DFT results

| Compound | Space group | System | Functional | Result |
|---|---|---|---|---|
| hafnium zirconium nitride (Hf2ZrN4) | No. 63 | - | r2SCAN meta-GGA | low-frequency dielectric constant 59.2 |
| Sb4SeS2 | R-3m | - | r2SCAN+rVV10 | V/N 27.1 Å³/atom |
| Ba3Sn4P6 | P21/m | - | r2SCAN+rVV10 | mh* (∥ b) 0.37 m_e; hole mass mh at 2 degrees from [10−1] 2.1 m_e; hole mass mh at 21 degrees from [101] 2.6 m_e |
| L12 Ni3Ge | - | spin-orbit: if heavy | r2SCAN meta-GGA | minimum over directions of the phonon-limited resistivity ρ at 300 K (r2SCAN, with SOC correction if any) 37.27 micro-ohm cm; maximum-to-minimum directional resistivity ratio from r2SCAN with any spin-orbit coupling correction 1.00; ρph(77 K) from Ziman's formula (r2SCAN, with any SOC correction) 5.41 micro-ohm cm; d ln ρe-ph/dT at T = 300 K (r2SCAN, SOC-corrected where applicable) 0.366 % per K; electron momentum relaxation time at 300 K (Drude model) 36.0 fs; plasma energy ħω_p (r2SCAN) 1.91 eV |
| scandium bismuth telluride (Sc3Bi2Te) | No. 139 | - | r2SCAN meta-GGA | V/N 26.6 Å³/atom |
| dysprosium tungsten carbide (DyWC2) | No. 62 | - | r2SCAN meta-GGA | ρ × λ (worst axis) 32.8 ×10⁻¹⁶ Ω m² |
| barium palladium silver germanide (Ba2Pd4AgGe3) | No. 115 | - | r2SCAN meta-GGA | reflectance at 450 nm 36 %; reflectance at 550 nm 51 %; reflectance at 633 nm 60 %; reflectance at 650 nm 60 % |
| Sc4RhZn intermetallic | No. 216 | - | r2SCAN meta-GGA | reflectance dip wavelength 430 nm; reflectance at the dip 44 % |
| Mn3FeSn2(PO4)6 | No. 1 | - | r2SCAN+U | net magnetization 0.25 μ_B/atom |
| Ba6Ag2Al intermetallic | No. 69 | - | r2SCAN+rVV10 | log-log slope of magnetic moment versus volume 0.89; inverse volume compressibility 15.8 GPa |
| titanium tin oxide (Ti7Sn3O20) | No. 65 | - | r2SCAN meta-GGA | avg. Bader vol. (Ti) 6.9 Å³; avg. Bader vol. (Sn) 9.7 Å³; avg. Bader vol. (O) 12.5 Å³ |
| ScAsS | P-3m1 | - | r2SCAN meta-GGA | net magnetization 0.00 μ_B/atom |
| Ba6AmCl2F12 | No. 174 | - | r2SCAN shifted to the HSE06 gap | calculated absorption onset energy minus bandgap 1.16 eV; direct optical absorption onset E_onset at 10 μm⁻¹ 4.19 eV; α_dir(589 nm) 0.00 per μm; ideal solar conversion efficiency of a 0.5 micron thick PV cell without phonon-assisted absorption 2.7 % |
| ordered Cs0.6Rb0.4Br | No. 12 | - | r2SCAN+rVV10 | calculated energy band gap 4.84 eV |
| praseodymium platinum antimonide (PrPtSb) | No. 186 | - | r2SCAN meta-GGA | ħω_ph at 50% of cumulative ρ(77 K) 8.3 meV |
| ordered ScSbSe0.5S2.5 | No. 6 | - | RS-DDH+SOC | calculated energy band gap 1.40 eV |
| strontium ruthenium oxide (Sr3RuO6) | No. 148 | (11-20) face, terminated by O (out of SrO2), with 2 Sr, SrO2 and SrO2 beneath | r2SCAN meta-GGA | vacuum work function 3.56 eV |
| manganese iron boride (MnFe2B4) | No. 71 | (112) face, B-terminated, with FeB beneath | r2SCAN meta-GGA | specific surface energy 1.98 J m⁻² |
| Li2BeCl4 | Pnma | - | r2SCAN with spin–orbit coupling | VB spin splitting 0.00 meV; k-linear spin-splitting coefficient of the valence band 0.00 eV Å; conduction-electron spin splitting 0.00 meV; k-linear conduction-band spin-splitting coefficient 0.00 eV Å |
| potassium zinc iodide (K2ZnI4) | No. 4 | - | r2SCAN+rVV10 | net magnetization 0.00 μ_B/atom |
| PbFeBr5 | C2/c | - | r2SCAN+U+rVV10 | distance to the convex hull 104 meV/atom; theoretical density 4.26 g/cm3; heat of formation with spin-orbit effects included -0.683 eV/atom |
| anti-CdI2-type Ta2C | - | - | MACE-MPA-0 (machine-learned potential) | VRH shear modulus G 130.1 GPa; E_Hill 340.4 GPa; elastic stiffness coefficient c11 498.2 GPa; elastic stiffness coefficient c12 178.1 GPa; elastic stiffness coefficient c13 194.9 GPa; elastic stiffness coefficient c33 532.2 GPa |
| ScRh4Zn3 | R-3m | - | r2SCAN meta-GGA | modulus of elasticity in shear 73.6 GPa; E-modulus 194 GPa; Poisson's ratio 0.32; theoretical density 9.68 g/cm3; inverse volume compressibility 181 GPa; universal anisotropy index A^U 0.41 |
| Ti2RhPd | I4/mmm | - | r2SCAN meta-GGA | unscreened free-carrier plasma energy ħω_p 4.54 eV; lowest principal unscreened plasma frequency 3.68 eV; lowest-energy plasmon 11.08 eV; negative of the ratio of the real to the imaginary part of the permittivity at 633 nm 0.24; percentage of solar radiation absorbed by an opaque slab 39 %; visible light transmittance of a 10 nm film 28 % |